{"formula": "BaZnAsH", "sg": "P4/nmm", "xc": "HSE06", "conventional cell volume [Å³]": 171.3, "number of formula units Z": 2, "volume per atom [Å³]": 21.41}
{"formula": "C6H9N3Te2", "sg": "P21", "xc": "HSE06+D3", "conventional cell volume (40 atoms) [Å³]": 502.1}
{"formula": "Ni5PbGe", "sg": "P4/mmm", "xc": "HSEsol", "conventional cell volume [Å³]": 89.05, "number of atoms in the cell": 7}
{"formula": "Br4ORbU", "sg": "C2/m, No. 12", "xc": "r2SCAN+rVV10", "conventional cell volume (14 atoms) [Å³]": 428.5, "volume per atom [Å³]": 30.61}
{"formula": "NaCl-type TeZn", "xc": "PET-OMAD-S (machine-learned potential)", "conventional cell volume [Å³]": 181.4, "number of atoms in the cell": 8, "volume per atom [Å³]": 22.67}
{"formula": "O4S4Si2Zr5", "sg": "I4/mmm, No. 139", "xc": "PBE", "conventional cell volume (Z = 2) [Å³]": 440.7}
{"formula": "BaScSb (barium scandium antimonide)", "sg": "I4/mmm, No. 139", "xc": "r2SCAN+rVV10", "conventional cell volume [Å³]": 391.7, "number of atoms in the cell": 12}
{"formula": "Cu-Au-In compound Cu4Au3In", "sg": "Pmma, No. 51", "xc": "r²SCAN", "conventional cell volume [Å³]": 238.9, "number of atoms in the cell": 16}
{"formula": "La-Cu-Au compound LaCu2Au4", "sg": "P63/mcm, No. 193", "xc": "r²SCAN", "conventional cell volume [Å³]": 774.5, "number of formula units Z": 6}
{"formula": "SrIn2O4", "sg": "Pnma", "xc": "PBE", "conventional cell volume [Å³]": 385.0, "number of atoms in the cell": 28}
{"formula": "CsZnBr3", "sg": "C2/m", "xc": "r2SCAN+rVV10", "conventional cell volume (20 atoms) [Å³]": 688.0}
{"formula": "ZnAl2", "sg": "P-3m1", "xc": "r²SCAN", "conventional cell volume [Å³]": 92.82, "number of formula units Z": 2, "volume per atom [Å³]": 15.47}
{"formula": "DySb (dysprosium antimonide)", "sg": "Fm-3m, No. 225", "xc": "r²SCAN", "conventional cell volume (Z = 4) [Å³]": 236.9}
{"formula": "Ga2OS5Si2", "sg": "Cm, No. 8", "xc": "r²SCAN", "conventional cell volume [Å³]": 364.2, "number of formula units Z": 2}
{"formula": "tetragonal CsO2", "xc": "MS-PBEl", "conventional cell volume [Å³]": 154.2, "number of atoms in the cell": 6, "volume per atom [Å³]": 25.70}
{"formula": "Sr2CuO2Cl2", "sg": "I4/mmm", "xc": "PBEsol", "conventional cell volume (14 atoms) [Å³]": 240.1, "volume per atom [Å³]": 17.15}